DFT (r2SCAN) predicts that CaCuScTeS2 (Cmcm) has a formation energy relative to the convex hull of 92 meV per atom, an E_coh of 4.61 eV/atom, a ρ_calc of 4.16 g/cm³ and a spin-orbit-corrected formation energy per atom of -1.572 eV/atom.
DFT (r2SCAN) gives KBrO2F2 (Cmcm) a formation energy relative to the convex hull of 111 meV per atom, an E_coh of 2.75 eV/atom and a ρ_calc of 2.64 g/cm³.
DFT (r2SCAN) gives SrAg2SiF8 (P2/m) a formation energy relative to the convex hull of 80 meV per atom, an E_coh of 4.45 eV/atom and a ρ_calc of 4.71 g/cm³.
r2SCAN+rVV10 predicts that Ag2AuInBr6 (R3) has a formation energy relative to the convex hull of 53 meV per atom, an E_coh of 2.72 eV/atom, a ρ_calc of 6.17 g/cm³ and a spin-orbit-corrected formation energy per atom of -0.543 eV/atom.
DFT (r2SCAN) gives Ra2LaRuO6 (Fm-3m) a formation energy relative to the convex hull of 0.0 meV per atom, an E_coh of 5.63 eV/atom, a ρ_calc of 8.09 g/cm³ and a spin-orbit-corrected formation energy per atom of -2.606 eV/atom.
r2SCAN+rVV10 predicts that SrHgSnS4 (Ama2) has a formation energy relative to the convex hull of 18 meV per atom, an E_coh of 3.64 eV/atom, a ρ_calc of 4.92 g/cm³ and a spin-orbit-corrected formation energy per atom of -1.008 eV/atom. When SrHgSnS4 (orthorhombic) is measured, the density is 4.966 g/cm³ (calculated from X-ray cell).
DFT (r2SCAN) predicts that Mg2CdS3 (Fdd2) has a formation energy relative to the convex hull of 21 meV per atom, an E_coh of 3.59 eV/atom and a ρ_calc of 3.03 g/cm³.
DFT (r2SCAN) gives Ca2HoTaO6 (P2_1/c) (remark: 4f levels left out) a formation energy relative to the convex hull of 0.0 meV per atom, a ρ_calc of 6.68 g/cm³ and a spin-orbit-corrected formation energy per atom of -3.482 eV/atom.
r2SCAN+rVV10 predicts that Cs2SiCl5F (I4mm) has a formation energy relative to the convex hull of 9 meV per atom, an E_coh of 3.68 eV/atom and a ρ_calc of 3.26 g/cm³.
r2SCAN+rVV10 predicts that NaPb2InCl8 (P2/m) has a formation energy relative to the convex hull of 55 meV per atom, an E_coh of 3.23 eV/atom, a ρ_calc of 4.08 g/cm³ and a spin-orbit-corrected formation energy per atom of -1.471 eV/atom.
r2SCAN+rVV10 predicts that KGe3AsP2 (Pmc2_1) has a formation energy relative to the convex hull of 14 meV per atom, an E_coh of 3.57 eV/atom and a ρ_calc of 3.66 g/cm³.
r2SCAN+rVV10 gives Na3La2CeS6 (C2/m) a formation energy relative to the convex hull of 0.0 meV per atom, an E_coh of 5.00 eV/atom and a ρ_calc of 3.77 g/cm³.